Computed values

According to r²SCAN, HfK2F4BrCl [Cm] has a static relative permittivity of 6.8.
According to r²SCAN+U and HSE06, FeCaF5 [P21/c] has a static relative permittivity of 7.4.
According to r²SCAN and r²SCAN+rVV10, Ba5P4 [Cmce] has a static relative permittivity of 22.5.
At the r²SCAN level, BeB2S4 [Pc] shows a static relative permittivity of 7.5.
According to HSE, Sn7TiO16 [Immm] has a static relative permittivity of 15.8.
At the r²SCAN level, K2RbH2F [I4/mmm] (+0.75% biaxial strain parallel to (001)) shows a static relative permittivity of 7.2.
According to r²SCAN and PBEsol, Gd2S3 [Pnma] has a static relative permittivity of 21.2.
At the r²SCAN level, AuAg3S2 [R32] shows a static relative permittivity of 13.1.
According to r²SCAN, KZnCO3F [P-6c2] has a static relative permittivity of 6.5.
According to GGA-PBEsol, In2O3 [C2/m] (remark: doubtful) has a static relative permittivity of 17.4.
According to GGA-PBEsol, Na5H4F [R-3m] has a static relative permittivity of 8.5.
According to r²SCAN, Sr2Ti7O16 [R-3] has a static relative permittivity of 98.1.
According to r²SCAN+rVV10, nantokite (CuCl) has a static relative permittivity of 6.6. Measurements on it find a static permittivity of 10 (293 K, at 3 MHz).
At the r²SCAN+D4 level, CdSe [P42/mnm] (remark: doubtful) shows a static relative permittivity of 9.2. As measured, CdSe (P63mc) has a static permittivity of 10.2 (300 K).
At the r²SCAN level, VMg2N3 [Cmc21] shows a static relative permittivity of 11.9.
According to r²SCAN, YAlF6 [Fm-3m] (-3% biaxial strain in the (001) plane) has a static relative permittivity of 5.3.